DFT results

Within DFT (r2SCAN), ErNaSe$_{2}$ (R$\bar{3}$m, #166) is found to have a B/G of 1.48, a longitudinal sound velocity of 3.79 km/s, a transverse acoustic velocity of 2.26 km/s, a Debye velocity of 2.50 km/s, a Debye temp. of 255 K and a lower limit of lattice thermal conductivity of 0.54 W/(m K). Within DFT (r2SCAN), Y2TeO6 (P212121) is found to have a B/G of 2.10, a longitudinal sound velocity of 6.43 km/s, a transverse acoustic velocity of 3.47 km/s, a Debye velocity of 3.87 km/s, a Debye temp. of 488 K and a lower limit of lattice thermal conductivity of 1.3 W/(m K). Measurements on ClNaO3 (P213) find a longitudinal speed of sound of 4.209 km/s (cubic, 298 K, Hill average of single-crystal constants, resonance), a transverse speed of sound of 2.337 km/s (cubic, 298 K, Hill average of single-crystal constants, resonance) and a Debye temperature of 319.7 K (cubic, 298 K, from elastic constants, Hill average, from room-temperature elastic constants, resonance). Within DFT (r2SCAN), cubic ClNaO$_{3}$ is found to have a B/G of 1.95, a longitudinal sound velocity of 4.51 km/s, a transverse acoustic velocity of 2.49 km/s, a Debye velocity of 2.77 km/s, a Debye temp. of 343 K and a lower limit of lattice thermal conductivity of 0.91 W/(m K). Within DFT (r2SCAN), Na$_{8}$O$_{18}$Si$_{7}$ (R$\bar{3}$m, #166) is found to have a B/G of 1.83, a longitudinal sound velocity of 8.66 km/s, a transverse acoustic velocity of 4.87 km/s, a Debye velocity of 5.42 km/s, a Debye temp. of 723 K and a lower limit of lattice thermal conductivity of 2.1 W/(m K). GeSc$_{2}$Si (P2$_{1}$/m, #11) was studied in DFT (r2SCAN) (remark: metallic, and in good metals electrons carry most of the heat), where its B/G equals 1.43, its longitudinal sound velocity equals 6.80 km/s, its transverse acoustic velocity equals 4.09 km/s, its Debye velocity equals 4.52 km/s, its Debye temp. equals 508 K and its lower limit of lattice thermal conductivity equals 1.2 W/(m K). Al$_{5}$SrY$_{4}$ (P4/mmm, #123) was studied in DFT (r2SCAN) (remark: metallic, and in good metals electrons carry most of the heat), where its B/G equals 1.67, its longitudinal sound velocity equals 5.08 km/s, its transverse acoustic velocity equals 2.93 km/s, its Debye velocity equals 3.25 km/s, its Debye temp. equals 333 K and its lower limit of lattice thermal conductivity equals 0.72 W/(m K). Bi$_{6}$F$_{8}$O$_{5}$ (P1, #1) was studied in DFT (r2SCAN), where its B/G equals 1.70, its longitudinal sound velocity equals 3.56 km/s, its transverse acoustic velocity equals 2.04 km/s, its Debye velocity equals 2.27 km/s, its Debye temp. equals 274 K and its lower limit of lattice thermal conductivity equals 0.70 W/(m K). Within DFT (r2SCAN), CoGa$_{4}$PdSc$_{2}$ (Amm2, #38) (remark: metallic, and in good metals electrons carry most of the heat) is found to have a B/G of 2.21, a longitudinal sound velocity of 5.14 km/s, a transverse acoustic velocity of 2.73 km/s, a Debye velocity of 3.05 km/s, a Debye temp. of 360 K and a lower limit of lattice thermal conductivity of 0.92 W/(m K). Within DFT (r2SCAN), NbBe12 (I4/mmm) (remark: metallic, and in good metals electrons carry most of the heat) is found to have a B/G of 0.93, a longitudinal sound velocity of 10.6 km/s, a transverse acoustic velocity of 7.08 km/s, a Debye velocity of 7.74 km/s, a Debye temp. of 1122 K and a lower limit of lattice thermal conductivity of 3.3 W/(m K). Within DFT (r2SCAN), Ba$_{2}$O$_{8}$P$_{2}$Pd (C2/m, #12) is found to have a B/G of 2.64, a longitudinal sound velocity of 4.74 km/s, a transverse acoustic velocity of 2.38 km/s, a Debye velocity of 2.67 km/s, a Debye temp. of 313 K and a lower limit of lattice thermal conductivity of 0.82 W/(m K). Within r2SCAN+U, Mg$_{3}$Mn$_{2}$O$_{8}$ (Cmce, #64) is found to have a B/G of 1.77, a longitudinal sound velocity of 7.61 km/s, a transverse acoustic velocity of 4.32 km/s, a Debye velocity of 4.80 km/s, a Debye temp. of 647 K and a lower limit of lattice thermal conductivity of 1.9 W/(m K). K$_{2}$CdCr$_{2}$O$_{8}$·2H$_{2}$O (P$\bar{1}$, #2) was studied in DFT (r2SCAN), where its B/G equals 2.14, its longitudinal sound velocity equals 4.38 km/s, its transverse acoustic velocity equals 2.35 km/s, its Debye velocity equals 2.62 km/s, its Debye temp. equals 333 K and its lower limit of lattice thermal conductivity equals 0.92 W/(m K).